{"compound": "monoclinic Pb3BiV3O12", "space_group": "Cc, no. 9", "system": "geometry optimized with r2SCAN", "method": "HISS", "theoretical band gap [eV]": 4.2}
{"compound": "orthorhombic Ta3Se2", "space_group": "Aem2, no. 39", "method": "hybrid DFT (HSE06)", "theoretical band gap [eV]": 0.2}
{"compound": "Ba2ZnMoO6", "space_group": "Fm-3m", "method": "DFT (r2SCAN)", "theoretical band gap [eV]": 2.6}
{"compound": "triclinic HgGaCl4", "space_group": "P-1, no. 2", "system": "external pressure of 1 GPa", "method": "B3PW91", "theoretical band gap [eV]": 4.2}
{"compound": "Na2TlVCl6", "space_group": "P1", "method": "hybrid DFT (HSE06)", "theoretical band gap [eV]": 2.6}
{"compound": "rhombohedral Na5Li3Cl8", "space_group": "R-3m, no. 166", "method": "hybrid DFT (HSE06)", "theoretical band gap [eV]": 6.8}
{"compound": "orthorhombic Ga2Al3P5", "space_group": "Imm2, no. 44", "method": "DFT (PBEsol)", "theoretical band gap [eV]": 1.4}
{"compound": "orthorhombic TiSiTaC3", "space_group": "Imm2, no. 44", "method": "DFT (LDA)", "theoretical band gap [eV]": 0.0}